Calculated properties

## RhCaF6 in R-3m
AM05 results
remark: doubtful: the smearing may have much effect on the result; another spin order may be lower
magnetic moment: 0.90 μB/formula unit

## Na2AgAuS2 in C2/c
PBEsol results
magnetic moment: 0.00 μB/formula unit